DFT results

| formula | space group | functional | result |
|---|---|---|---|
| A15 Nb3Au | - | GGA-PBEsol | volume of the conventional unit cell 138.1 Å³; number of atoms in the cell 8 |
| ZrNi | Pnma | r²SCAN | cell volume (8 atoms) 132.5 Å³ |
| RuNiGeSi | Pm | GGA-PBE | unit cell volume (8 atoms) 110.5 Å³; volume per atom 13.81 Å³ |
| ThMnNi4 | P6_3mc | r²SCAN | unit cell volume (12 atoms) 172.0 Å³ |
| Lu2ZnO4 | Cmc2_1 | r²SCAN | cell volume V (28 atoms) 332.6 Å³ |
| Ti4B2C2O | P63/mmc | r²SCAN | unit cell volume 171.7 Å³; number of atoms in the cell 18; volume per atom 9.540 Å³ |
| HfZrSe4 | P-4m2 | GGA-PBE | unit cell volume (6 atoms) 144.4 Å³ |
| TaW5Mo | Fmm2 | GGA-PBEsol | unit-cell volume (Z = 4) 444.0 Å³ |
| GeBiSbSe4 | I-4m2 | GGA-PBE | cell volume V (14 atoms) 383.6 Å³ |
| CaCu5Si2 | Immm | r²SCAN | unit cell volume 235.2 Å³; number of formula units Z 2; volume per atom 14.70 Å³ |
| Ba2Ag3Au | Fmmm | r²SCAN | volume of the conventional unit cell 1408 Å³; number of atoms in the cell 48; volume per atom 29.34 Å³ |
| SrSb2 | P2_1/m | HISS | volume of the conventional unit cell (Z = 2) 194.3 Å³ |
| Ga5InN6 | Cm | GGA-PBEsol | cell volume V (24 atoms) 287.9 Å³ |
| Cs2InSb | Amm2 | r²SCAN | cell volume V (8 atoms) 398.5 Å³; volume per atom 49.82 Å³ |
| CuBe2InTe4 | I-42m | HSE06+D3 | unit-cell volume (Z = 2) 399.7 Å³; volume per atom 24.98 Å³ |
| Ta3Pd | Pm-3n | r²SCAN | cell volume V 137.8 Å³; number of atoms in the cell 8; volume per atom 17.22 Å³ |